First-principles data

When YBiO4 [I41/a, tetragonal] is calculated with r2SCAN, the energy above hull is 8 meV/atom, the cohesive energy is 5.16 eV/atom, the density is 7.59 g/cm³ and the formation energy with spin-orbit coupling is -2.128 eV/atom.
We ran r2SCAN on SrLa2SnN4 [Cmcm, orthorhombic] and found that its energy above hull is 73 meV/atom, its cohesive energy is 4.95 eV/atom, its density is 6.15 g/cm³ and its formation energy with spin-orbit coupling is -0.938 eV/atom.
We ran r2SCAN on Gd5O4(TeO3)2I3 [C2/m, monoclinic] and found that its energy above hull is 0.0 meV/atom, its cohesive energy is 5.50 eV/atom, its density is 6.82 g/cm³ and its formation energy with spin-orbit coupling is -2.652 eV/atom.
We ran r²SCAN+rVV10 on potassium pentaselenide (K2Se5) [P212121, orthorhombic] and found that its energy above hull is 8 meV/atom, its cohesive energy is 2.88 eV/atom and its density is 3.87 g/cm³.
When MnBr2 [P-3m1] is calculated with r²SCAN+U+rVV10, the energy above hull is 0.0 meV/atom and the density is 4.42 g/cm³. Experimentally, it has a density of 4.38 g/cm³ (given as specific gravity).
When calcium metatantalate (CaTa2O6) [C2/m, monoclinic] is calculated with r2SCAN, the energy above hull is 46 meV/atom, the cohesive energy is 7.14 eV/atom, the density is 6.68 g/cm³ and the formation energy with spin-orbit coupling is -3.241 eV/atom.
We ran r2SCAN on rubidium trimolybdate (Rb2Mo3O10) [C2/c, monoclinic] and found that its energy above hull is 0.0 meV/atom, its cohesive energy is 5.33 eV/atom and its density is 3.88 g/cm³.
When copper germanate (CuGeO3) [Pbam, orthorhombic] is calculated with r2SCAN, the energy above hull is 33 meV/atom, the cohesive energy is 4.63 eV/atom and the density is 5.08 g/cm³. Experimentally, CuGeO3 (Pmma) has a density of 5.11 g/cm³.
When Cs2SrPbF6 [Fm-3m, cubic] is calculated with r2SCAN, the energy above hull is 18 meV/atom, the cohesive energy is 4.30 eV/atom, the density is 5.06 g/cm³ and the formation energy with spin-orbit coupling is -3.143 eV/atom.
We ran r2SCAN on Rb2HfGe3O9 [P63/m, hexagonal] and found that its energy above hull is 0.0 meV/atom, its cohesive energy is 5.34 eV/atom, its density is 4.96 g/cm³ and its formation energy with spin-orbit coupling is -2.331 eV/atom.
When MgHfPd2Sb2 [I-42d, tetragonal] is calculated with r2SCAN, the energy above hull is 0.0 meV/atom, the cohesive energy is 4.34 eV/atom, the density is 8.66 g/cm³ and the formation energy with spin-orbit coupling is -0.780 eV/atom.
We ran r2SCAN on BaSrGeO4 [P212121] and found that its energy above hull is 0.0 meV/atom, its cohesive energy is 5.47 eV/atom and its density is 5.47 g/cm³.
When TlMg2InCl6 [C2/c, monoclinic] is calculated with r²SCAN+rVV10, the energy above hull is 110 meV/atom, the cohesive energy is 3.34 eV/atom, the density is 3.33 g/cm³ and the formation energy with spin-orbit coupling is -1.667 eV/atom.
When FrTlBr2 [R-3m] is calculated with r²SCAN+rVV10, the energy above hull is 56 meV/atom, the density is 5.76 g/cm³ and the formation energy with spin-orbit coupling is -1.374 eV/atom.
When RbPt2O3 [R-3m] is calculated with r2SCAN, the energy above hull is 30 meV/atom, the cohesive energy is 4.28 eV/atom, the density is 8.30 g/cm³ and the formation energy with spin-orbit coupling is -0.848 eV/atom.
When RbLuF4 [Cmcm] is calculated with r2SCAN, the energy above hull is 53 meV/atom, the cohesive energy is 5.34 eV/atom and the density is 4.75 g/cm³.
We ran r²SCAN+U+rVV10 on Li2Mn3I8 [R-3m, rhombohedral] and found that its energy above hull is 52 meV/atom, its density is 4.52 g/cm³ and its formation energy with spin-orbit coupling is -0.939 eV/atom.
We ran r²SCAN+rVV10 on Sr3Al2As4 [C2/c, monoclinic] and found that its energy above hull is 0.0 meV/atom, its cohesive energy is 4.01 eV/atom and its density is 4.27 g/cm³. Measurements on it find a density of 4.259 g/cm³ (monoclinic, 200 K, from X-ray cell).
We ran r²SCAN+rVV10 on C10H15NO3 [P21, monoclinic] and found that its energy above hull is 149 meV/atom, its cohesive energy is 4.63 eV/atom and its density is 1.49 g/cm³.
When Ba3Al2Te6 [C2/c, monoclinic] is calculated with r²SCAN+rVV10, the energy above hull is 28 meV/atom, the cohesive energy is 4.07 eV/atom, the density is 5.04 g/cm³ and the formation energy with spin-orbit coupling is -1.407 eV/atom.
We ran r2SCAN on Na2SrPuF8 [I-4m2, tetragonal] and found that its energy above hull is 1 meV/atom, its cohesive energy is 4.91 eV/atom, its density is 5.14 g/cm³ and its formation energy with spin-orbit coupling is -3.737 eV/atom.
We ran r²SCAN+U on Li2MnSiO4(CO3) [P21/m, monoclinic] and found that its energy above hull is 73 meV/atom and its density is 2.88 g/cm³.
When CsLiNpBr5 [C2/c] is calculated with r²SCAN+U, the energy above hull is 37 meV/atom and the density is 4.10 g/cm³.
We ran r²SCAN+rVV10 on K2LiTl3Cl6 [C2/m, monoclinic] and found that its energy above hull is 48 meV/atom, its cohesive energy is 3.21 eV/atom, its density is 4.44 g/cm³ and its formation energy with spin-orbit coupling is -1.633 eV/atom.